Calculated properties

Task: estimate the LDA result for ZnTiGa2 (P4/mmm).
Answer: volume of the conventional unit cell 56.39 Å³, number of formula units Z 1 and volume per atom 14.10 Å³

Task: estimate the SCAN+rVV10 result for Sc3InN4 (Pmmm, orthorhombic).
Answer: volume of the conventional unit cell 93.27 Å³ and number of formula units Z 1

Task: estimate the PET-MAD-S 1.6 (machine-learned potential) result for LaYScGa2 (F222, orthorhombic).
Answer: volume of the conventional unit cell (20 atoms) 514.5 Å³

Q: What does PBEsol give for CsTaAs2O8 (C2/m)?
A: The volume of the conventional unit cell is 432.0 Å³, the number of atoms in the cell is 24 and the volume per atom is 18.00 Å³.

Task: estimate the r2SCAN+rVV10 result for Na2LaPdBi4 (P4/nmm, tetragonal).
Answer: volume of the conventional unit cell 437.8 Å³ and number of formula units Z 2

Q: What does PBEsol give for cubic CdTiO3?
A: The volume of the conventional unit cell is 56.64 Å³ and the number of formula units Z is 1.

Q: What does r2SCAN give for HfZr2RuN4 (P-6m2, hexagonal)?
A: The volume of the conventional unit cell (Z = 1) is 91.69 Å³.

Q: What does MACE-MPA-0 (machine-learned potential) give for CsZrI3 (P6_3/mmc, hexagonal)?
A: The volume of the conventional unit cell is 421.7 Å³ and the number of formula units Z is 2.

Q: What does r2SCAN give for W7Cr6 (R-3m, rhombohedral)?
A: The volume of the conventional unit cell (hexagonal axes) is 543.7 Å³ and the number of atoms in the cell is 39.

Task: estimate the r2SCAN result for CaAuP (Cmcm, orthorhombic).
Answer: volume of the conventional unit cell (12 atoms) 249.6 Å³

Task: estimate the r2SCAN result for Lu6Zn4CdSi (Cmmm).
Answer: volume of the conventional unit cell (Z = 2) 505.1 Å³

Task: estimate the r2SCAN result for SiO2 (C222_1, orthorhombic).
Answer: volume of the conventional unit cell 357.1 Å³ and number of formula units Z 8

Q: What does r2SCAN+rVV10 give for Ba2La4O3N3 (P-3m1, trigonal)?
A: The volume of the conventional unit cell is 226.4 Å³ and the number of atoms in the cell is 12.

Q: What does LDA give for r-BN (R3m, rhombohedral)?
A: The volume of the conventional unit cell (hexagonal axes, 6 atoms) is 50.64 Å³.

Q: What does r2SCAN give for Cs8Hg7TiH8F48 (Cm, monoclinic)?
A: The volume of the conventional unit cell is 2352 Å³ and the number of formula units Z is 2.

Task: estimate the LDA result for NiV2S4 (C2/m, monoclinic).
Answer: volume of the conventional unit cell (14 atoms) 193.8 Å³

Q: What does r2SCAN+rVV10 give for Na4BeC12H4(BH4) (P3m1, trigonal)?
A: The volume of the conventional unit cell is 253.2 Å³ and the number of atoms in the cell is 26.

Task: estimate the r2SCAN result for HfTiO4 (P4/nmm, tetragonal).
Answer: volume of the conventional unit cell 119.5 Å³ and number of atoms in the cell 12

Task: estimate the r2SCAN+U result for Sr2NiIrO6 (Fm-3m, cubic).
Answer: volume of the conventional unit cell (40 atoms) 487.6 Å³

Task: estimate the HSE06 result for CaB2O4 (P21/c).
Answer: volume of the conventional unit cell (56 atoms) 501.8 Å³ and volume per atom 8.960 Å³

Task: estimate the PBE result for Cs2SrPt2 (Ibam, orthorhombic).
Answer: volume of the conventional unit cell 852.8 Å³ and number of atoms in the cell 20

Q: What does PBE give for Mg3CdF8 (P2/m, monoclinic)?
A: The volume of the conventional unit cell is 305.6 Å³ and the number of atoms in the cell is 24.

Task: estimate the SevenNet-l3i5 (machine-learned potential) result for CsScF4 (I-4m2, tetragonal).
Answer: volume of the conventional unit cell 269.3 Å³ and number of formula units Z 2

Task: estimate the PBE result for Cs3TeI (Pnma, orthorhombic).
Answer: volume of the conventional unit cell 1188 Å³, number of atoms in the cell 20 and volume per atom 59.39 Å³

Task: estimate the r2SCANh result for Li2PtH4 (I4/mmm, tetragonal).
Answer: volume of the conventional unit cell (Z = 2) 131.7 Å³ and volume per atom 9.410 Å³

Task: estimate the HSE06+D3 result for SiSe2 (Fdd2, orthorhombic).
Answer: volume of the conventional unit cell (Z = 24) 1884 Å³

Task: estimate the GFN1-xTB (tight binding) result for SnSi3CGe3 (Pmm2, orthorhombic).
Answer: volume of the conventional unit cell 160.5 Å³ and number of atoms in the cell 8

Task: estimate the vdW-DF result for TiPtRhZn (I-4m2, tetragonal).
Answer: volume of the conventional unit cell 121.9 Å³ and number of atoms in the cell 8

Task: estimate the r2SCAN+rVV10 result for Sr5Sb3O (I4/mcm, tetragonal).
Answer: volume of the conventional unit cell (Z = 4) 1140 Å³

Q: What does r2SCAN give for Ba3Sr2Ca (Cmmm)?
A: The volume of the conventional unit cell (12 atoms) is 700.4 Å³.

Task: estimate the HSE06+D3(BJ) result for SiS2 (P2_1/c, monoclinic).
Answer: volume of the conventional unit cell (Z = 4) 262.0 Å³

Task: estimate the r2SCAN result for CsSrAsO4 (P21/m).
Answer: volume of the conventional unit cell 278.7 Å³ and number of atoms in the cell 14